First-principles data

[r²SCAN+U] KNpVBr6 [P-31c]: formation energy relative to the convex hull = 42 meV atom⁻¹, ρ_calc = 4.18 g cm⁻³
[r²SCAN+rVV10] thallium ruthenium chloride Tl3RuCl7 [Cm, monoclinic]: formation energy relative to the convex hull = 80 meV atom⁻¹, cohesive energy per atom = 3.10 eV/atom, ρ_calc = 5.22 g cm⁻³, ΔHf (incl. SOC) = -0.969 eV/atom
[r²SCAN+rVV10] Ba5InSe6 [C2/m]: formation energy relative to the convex hull = 99 meV atom⁻¹, cohesive energy per atom = 4.51 eV/atom, ρ_calc = 5.12 g cm⁻³
[r²SCAN+rVV10] sodium thallium silver selenide NaTl2AgSe2 [Ibam, orthorhombic]: formation energy relative to the convex hull = 43 meV atom⁻¹, cohesive energy per atom = 2.94 eV/atom, ρ_calc = 7.40 g cm⁻³, ΔHf (incl. SOC) = -0.493 eV/atom
[r²SCAN+rVV10] K3Sb2Cl9 [P-3m1, trigonal]: formation energy relative to the convex hull = 55 meV atom⁻¹, cohesive energy per atom = 3.03 eV/atom, ρ_calc = 2.68 g cm⁻³, ΔHf (incl. SOC) = -1.585 eV/atom
[r²SCAN+U] NpO2(SO4) [P21/c]: formation energy relative to the convex hull = 0.0 meV atom⁻¹, ρ_calc = 4.91 g cm⁻³
[r²SCAN+rVV10] barium cadmium bromide Ba2CdBr6 [P2_1/c, monoclinic]: formation energy relative to the convex hull = 10 meV atom⁻¹, cohesive energy per atom = 3.67 eV/atom, ρ_calc = 4.89 g cm⁻³
[r²SCAN+U] uranium tungsten oxide UWO5 [P222_1, orthorhombic]: formation energy relative to the convex hull = 22 meV atom⁻¹, ρ_calc = 8.49 g cm⁻³